DFT results

Cu₂CdPbTe₄ (I4̄2m, #121); DFT-PBEsol; volume 30.3 Å³/atom
Ba2Sr3InAl5 (P-6m2); DFT-r2SCAN; unscreened plasma energy of free electrons 2.34 eV; least unscreened plasma energy over polarisations 2.17 eV; lowest plasmon 10.57 eV; sunlight absorbed by an opaque piece 46 %; daylight through a 10 nm film 28 %; width of hyperbolic range 0.00 eV
HfS₂ monolayer/Ir (100); r2SCAN+rVV10 (remark: the sheet didn't stay whole); unrelaxed work of separation 2.16 J/m²; spacing 2.15 Å; work function of the contact 5.75 eV; change of vacuum level on adding the sheet -0.634 eV
tetradymite (Bi2Te2S) (R-3m), S on Bi's site; r2SCAN+rVV10 with HSE06 band edges (remark: further charges may be stable); unpaired electrons (charge 0) 1; unpaired electrons (charge -1) 0.00
Sc₅Cr₂C₇ (Cmmm, #65); DFT-r2SCAN; largest spin moment within a sphere 0.90 μB
Zr₂FePdSb₂ (I4̄2d, #122); DFT-r2SCAN; electron mass (in the ab plane) 1.0 m_e; electron mass (along c) 1.4 m_e
largely disordered NiTi–a-HfSiO₄ interface; r2SCAN with HSE06 band edges (remark: a learned potential made the glass; doubtful); hole barrier 4.604 eV
Ti3Ru3IrRh2Al3 (Imm2); DFT-HSE06; calculated band gap 0.54 eV
C₁₆H₁₆N₄OS (P1̄, #2); r2SCAN+rVV10; electrons per atom (filled shells, C 2p) 2.7; band centre from the valence band top (filled shells, C 2p) -5.37 eV; electrons per atom (filled shells, H 1s) 0.7; band centre from the valence band top (filled shells, H 1s) -6.20 eV; electrons per atom (filled shells, O 2p) 4.1; band centre from the valence band top (filled shells, O 2p) -4.89 eV
Li₃BiBr₆ (C2, #5); DFT-r2SCAN; volume 27.2 Å³/atom
Na₂LaInTe₄ (P2/m, #10); MACE-MPA-0 (machine-learned potential); lowest optical phonon at the zone centre (negative if imaginary) -51.08 cm⁻¹
BaPd₆In₆ (Immm, #71); DFT-r2SCAN; plasma frequency 3.79 eV; rms Fermi velocity 4.95 ×10⁵ m/s; resistivity times mean free path 19.1 ×10⁻¹⁶ Ω m²; lowest plasma frequency 2.70 eV; highest plasma frequency 5.13 eV; resistivity times mean free path along best axis 11.8 ×10⁻¹⁶ Ω m²
KCu₃S₂ (C2/m, #12); DFT-r2SCAN; rms displacement at 298 K (K, a) 0.138 Å; rms displacement at 298 K (K, b) 0.134 Å; rms displacement at 298 K (K, c) 0.138 Å; rms displacement at 298 K (Cu, a) 0.144 Å; rms displacement at 298 K (Cu, b) 0.143 Å; rms displacement at 298 K (Cu, c) 0.139 Å
Zr₅Te₆ (P3̄m1, #164), S_Te (site 3 of 3), 1 out of 18; DFT (LDA) (remark: doubtful: it includes the strain energy of another functional's geometry); substitution energy -1.07 eV
Ti₅NbC₃N₃ (P3m1, #156); DFT-PBEsol; lowest optical phonon at the zone centre (negative if imaginary) 117.0 cm⁻¹; resistivity from phonons at 300 K (in the basal plane) 17.33 μΩ cm; resistivity from phonons at 300 K (along c) 24.34 μΩ cm; electron-phonon coupling constant λ 0.531; electrons' mean free path at 300 K 5.735 nm
K₃Cu₃Nb₂O₂Te₆ (I2₁3, #199); DFT-r2SCAN; magnetic moment 0.00 μB/atom
Cs₃AuTe (P2₁/m, #11); r2SCAN+rVV10; mean Bader basin volume (Cs) 41.9 Å³; mean Bader basin volume (Au) 39.0 Å³; mean Bader basin volume (Te) 62.4 Å³
NaBiZr2O6 (R3); DFT-PBEsol; lowest optical phonon at the zone centre (negative if imaginary) 113.8 cm⁻¹; mean electronic relative permittivity 5.270; long-wavelength refractive index (mean over directions) 2.296; birefringence (extraordinary less ordinary index) -0.103
CSe₂ (P4₂/mnm, #136), P = 2 GPa; HISS; electron effective mass 0.66 m_e
MnCo₂Zn₃ (Cmmm, #65), (001) plane strained biaxially by -0.5%; PBEsol+DMFT; largest lasting moment of a d shell in the paramagnet 3.109 μB; largest instantaneous moment of a d shell 3.317 μB
a-Si–Hf–Al–O (13.6 at.% Si, 12.5 at.% Hf, 8.7 at.% Al and 65.2 at.% O); r2SCAN+rVV10 (remark: a learned potential made the glass; this method failed its lab check; its conductivities tend to be low); Allen-Feldman thermal conductivity at 300 K 0.680 W/(m K); thermal diffusivity at 300 K 0.321 mm²/s
Mg₅In₆Bi (Immm, #71); DFT-r2SCAN; elastic constant (C11) 61.7 GPa; elastic constant (C12) 36.9 GPa; elastic constant (C13) 37.4 GPa; elastic constant (C22) 68.5 GPa; elastic constant (C23) 34.8 GPa; elastic constant (C33) 64.8 GPa
C₆H₂ClLi₂N₉ (P1, #1); r2SCAN+rVV10 shifted to the HSE06 gap; refractive index at 589 nm (perpendicular to the bc plane) 1.58; refractive index at 589 nm (at 25° from c) 2.19; refractive index at 589 nm (at 55° from b) 2.28
Co₂Si (P6₃/mmc, #194); DFT-r2SCAN; formation energy -0.23 eV/atom [experiment: Co2Si (Pnma): formation enthalpy = -115 kJ/mol (298 K)]
YIn₃S₆ (P2₁/m, #11); r2SCAN+SOC; undoped Seebeck coefficient with scattering by density of states (900 K) -835 μV/K
Au₃In₂ (P3̄m1, #164); DFT-r2SCAN; density 12.85 g/cm³; energy above competing phases 7 meV/atom; cohesive energy 3.23 eV/atom; states at Fermi level 0.26 per eV per atom
CrSbS₂ (P2₁/m, #11); DFT-r2SCAN; states at Fermi level with spin-orbit coupling 0.13 per eV per atom
CaLa₂Ag₂Al₇ (R3̄m, #166); DFT-r2SCAN; elastic constant (C11) 130 GPa; elastic constant (C12) 32.8 GPa; elastic constant (C13) 49.8 GPa; elastic constant (C33) 144 GPa; elastic constant (C44) 46.2 GPa; elastic constant (C14) -4.6 GPa
α-Al₂O₃, S_O; DFT-HSE06 (remark: further charges may be stable); transition level above valence band (+4/+2) 1.21 eV; transition level below conduction band (+4/+2) 6.88 eV; transition level above valence band (+2/0) 1.82 eV; transition level below conduction band (+2/0) 6.27 eV
Ba₂SrAl₂Sn₂ (Immm, #71); DFT-r2SCAN; states at Fermi level with spin-orbit coupling 0.32 per eV per atom
ordered ZnGe₀.₅Si₀.₅N₂ (I4̄2m, #121), T = 300 K; DFT-r2SCAN; frequency below which heat is carried in 100 nm grains (50%) 120 cm-1; frequency below which heat is carried in 100 nm grains (90%) 234 cm-1
C₂₀H₁₄F₂O₃ (P1̄, #2); r2SCAN+SOC; valence spin splitting 0.00 meV; valence spin splitting coefficient α 0.00 eV Å; conduction spin splitting 0.00 meV; conduction spin splitting coefficient α 0.00 eV Å